{"compound": "ruthenium tetroxide", "space_group": "C2/c", "system": "-1% biaxial strain in the (001) plane", "method": "HSE06+D3", "theoretical min. direct gap [eV]": 3.916, "elastic strain energy [meV atom⁻¹]": 0.534, "half-trace of the in-plane stress tensor (compression negative) [GPa]": -0.237}
{"compound": "MnGa2Br8", "space_group": "C2/m", "method": "r2SCAN+U+rVV10", "elastic constant C44 [GPa]": 5.5, "elastic constant C55 [GPa]": 7.3, "elastic constant C66 [GPa]": 6.6, "elastic constant C15 [GPa]": -2.6, "elastic constant C25 [GPa]": 0.3, "elastic constant C35 [GPa]": 0.6}
{"compound": "A15 niobium-germanium", "space_group": "Pm-3n", "method": "HSE06", "density of states within about 0.4 eV of the Fermi energy [states/eV per atom]": 0.901}
{"compound": "La2Pt2O7", "space_group": "Fd-3m", "system": "at 300 K", "method": "r2SCAN", "median heat-carrier MFP [nm]": 140, "median group velocity of heat-carrying phonons [km/s]": 2.7, "median phonon scattering time for heat-carrying modes [ps]": 49}
{"compound": "BaCa2Sb2", "space_group": "P-3m1", "method": "r2SCAN+SOC", "remark": "The undoped crystal's own electrons and holes change the coefficient by 10 μV/K or more up to 10¹⁸ per cm³ at 900 K, and the second set's often at heavier doping and lower temperature too. Those values hang on the gap, and on giving electrons and holes the same relaxation time. r2SCAN usually makes a gap too narrow. HSE06 gives these bands a gap of 1.62 eV", "S (undoped, τ ∝ 1/DOS, 900 K) [uV/K]": -650}
{"compound": "NiPtGe4", "space_group": "P21212", "system": "2 + 2 superlattice", "method": "SevenNet-0 (machine-learned potential)", "remark": "doubtful: it relaxed to a cell whose proportions differ from the given one's by over 8%", "E_form [eV per atom]": -0.28}
{"compound": "TiTa2Si6", "space_group": "C222", "method": "r2SCAN", "shear modulus of elasticity [GPa]": 150, "Young's modulus of elasticity [GPa]": 353, "Poisson coefficient": 0.18, "theoretical density [g/cm^3]": 7.48, "K [GPa]": 180, "universal elastic anisotropy index": 0.10}
{"compound": "WC-type ZrSe", "space_group": "P-6m2", "method": "HSE06", "volume [Å³ per atom]": 19.7}
{"compound": "magnesium hafnate", "space_group": "R3c", "system": "at 600 K", "method": "r2SCAN", "phonon thermal conductivity along the a axis [W/m·K]": 5.2, "κL,b [W/m·K]": 5.2, "κph ∥ c [W/m·K]": 6.0}
{"compound": "TiRu/gallium nitride (000-1)", "method": "r2SCAN", "energy per unit interface area [J m-2]": 1.79}
{"compound": "CaAg2GeF8", "space_group": "P2/m", "method": "HSE06", "theoretical minimum vertical gap between the valence and conduction bands [eV]": 3.70, "theoretical Eg^SOC [eV]": 3.64}
{"compound": "calcium thioaluminate", "space_group": "I422", "system": "+1.6% uniaxial strain along [100], other dimensions held", "method": "HSEsol", "effective mass of electrons [mₑ]": 0.46}
{"compound": "Na2BaS2", "space_group": "P-3m1", "method": "HSE06", "theoretical minimum vertical gap between the valence and conduction bands [eV]": 4.06, "theoretical Eg^SOC [eV]": 4.03}
{"compound": "La5Co3", "space_group": "P-1", "method": "r2SCAN", "elastic constant C24 [GPa]": 0.7, "elastic constant C25 [GPa]": -2.9, "elastic constant C26 [GPa]": 3.8, "elastic constant C34 [GPa]": -3.0, "elastic constant C35 [GPa]": -2.5, "elastic constant C36 [GPa]": 0.8}
{"compound": "K2Mg2AsP", "space_group": "P4mm", "system": "Mg on K's site, site 1b at 0.5 0.5 0.28", "method": "HSE06", "E(1+/0) - E_VBM [eV]": 1.56, "E_CBM - E(1+/0) [eV]": 0.71, "E(0/1-) - E_VBM [eV]": 1.87, "E_CBM - E(0/1-) [eV]": 0.40}
{"compound": "NaCuIn2Se4", "space_group": "I-4", "method": "r2SCAN+rVV10", "density of states effective mass for electrons [mₑ]": 0.11, "NC (300 K) [cm^-3]": 9.3e+17, "gap to the next-higher conduction band [eV]": 1.83, "hole effective mass [mₑ]": 1.2, "mh* (DOS) [mₑ]": 1.3, "effective density of states for holes at T = 300 K [cm^-3]": 3.9e+19}